compound & space group & theory & result \\
\hline
GaAu$_{3}$Cs$_{3}$ & C2/m & r2SCAN & nearest-neighbour Au–Ga distance 2.58 Å; shortest Au–Au bond length 2.91 Å; nearest-neighbour Cs–Au distance 3.44 Å \\
RbNd2CuS4 & Cmcm & r2SCAN & nearest-neighbour Cu–S distance 2.34 Å; nearest-neighbour Nd–S distance 2.78 Å; nearest-neighbour Rb–S distance 3.28 Å \\
Zr5Al3C & P63/mcm & r2SCAN & nearest-neighbour Zr–C distance 2.33 Å; shortest Zr–Zr bond length 2.82 Å; nearest-neighbour Zr–Al distance 2.89 Å \\
CuNi$_{2}$Zr & Pmmn & r2SCAN & nearest-neighbour Ni–Cu distance 2.48 Å; nearest-neighbour Zr–Ni distance 2.64 Å \\
PaCu$_{2}$Ra$_{2}$Se$_{5}$ & C2/m & r²SCAN+rVV10 & nearest-neighbour Cu–Se distance 2.44 Å; nearest-neighbour Pa–Se distance 2.82 Å; nearest-neighbour Ra–Se distance 3.25 Å \\
BeSiO$_{3}$ & Ibam & r2SCAN & nearest-neighbour Si–O distance 1.62 Å; nearest-neighbour Be–O distance 1.64 Å \\
PtRhCrV & I$\bar{4}$m2 & r2SCAN & nearest-neighbour Cr–Rh distance 2.69 Å; nearest-neighbour V–Pt distance 2.69 Å; nearest-neighbour V–Rh distance 2.69 Å \\
VSrLiF$_{6}$ & P312 & r²SCAN+U & nearest-neighbour V–F distance 1.94 Å; nearest-neighbour Li–F distance 2.03 Å; nearest-neighbour Sr–F distance 2.43 Å \\
Sn$_{2}$Pd$_{9}$Zr & P4/mmm & r2SCAN & shortest Pd–Pd bond length 2.81 Å; nearest-neighbour Zr–Pd distance 2.81 Å; nearest-neighbour Pd–Sn distance 2.82 Å \\
MnSrSbF & P4/nmm & r2SCAN & nearest-neighbour Sr–F distance 2.52 Å; nearest-neighbour Mn–Sb distance 2.74 Å \\
Al$_{6}$Ga$_{12}$In & R$\bar{3}$m & r2SCAN & nearest-neighbour Ga–Al distance 2.69 Å; shortest Ga–Ga bond length 2.71 Å; nearest-neighbour In–Ga distance 2.84 Å \\
VMo5Ge2 & P-4m2 & r2SCAN & nearest-neighbour V–Mo distance 2.43 Å; shortest Mo–Mo bond length 2.46 Å; nearest-neighbour Mo–Ge distance 2.70 Å \\
MoTa$_{7}$ & R$\bar{3}$m & r2SCAN & nearest-neighbour Ta–Mo distance 2.79 Å; shortest Ta–Ta bond length 2.80 Å \\
SnAg$_{14}$Ge & Amm2 & r2SCAN & shortest Ag–Ag bond length 2.88 Å; nearest-neighbour Ag–Ge distance 2.89 Å; nearest-neighbour Ag–Sn distance 2.92 Å \\
InPd$_{2}$Np$_{2}$ & P4/mbm & r2SCAN & shortest Pd–Pd bond length 2.79 Å; nearest-neighbour Np–Pd distance 2.89 Å; nearest-neighbour Pd–In distance 3.05 Å \\
CrInCs$_{2}$Cl$_{6}$ & Fm$\bar{3}$m & r²SCAN+U+rVV10 & nearest-neighbour Cr–Cl distance 2.38 Å; nearest-neighbour In–Cl distance 2.88 Å; nearest-neighbour Cs–Cl distance 3.73 Å \\
Mn$_{5}$V$_{6}$Ge & Immm & r2SCAN & nearest-neighbour V–Mn distance 2.58 Å; nearest-neighbour V–Ge distance 2.63 Å \\
AlGa$_{4}$Mg & P$\bar{6}$m2 & r2SCAN & shortest Ga–Ga bond length 2.59 Å; nearest-neighbour Ga–Al distance 2.81 Å; nearest-neighbour Mg–Ga distance 2.83 Å \\
Cr$_{2}$MnBiO$_{8}$ & Cmmm & r²SCAN+U & nearest-neighbour Mn–O distance 1.89 Å; nearest-neighbour Cr–O distance 1.92 Å; nearest-neighbour Bi–O distance 2.05 Å \\
Ru$_{2}$Ge & Pnma & r2SCAN & nearest-neighbour Ru–Ge distance 2.50 Å \\
K4NaNp3O8 & R-3m & r²SCAN+U & nearest-neighbour Np–O distance 2.29 Å; nearest-neighbour Na–O distance 2.50 Å; nearest-neighbour K–O distance 2.70 Å \\
CuMgF5 & Immm & r2SCAN & nearest-neighbour Cu–F distance 1.82 Å; nearest-neighbour Mg–F distance 1.89 Å \\
Al$_{2}$GaCu$_{2}$Sr & Cmcm & r2SCAN & nearest-neighbour Cu–Al distance 2.47 Å; nearest-neighbour Cu–Ga distance 2.57 Å; nearest-neighbour Sr–Al distance 3.28 Å \\
AgTeAt & C2/m & r²SCAN+rVV10 & nearest-neighbour Ag–Te distance 2.69 Å; nearest-neighbour Ag–At distance 2.92 Å \\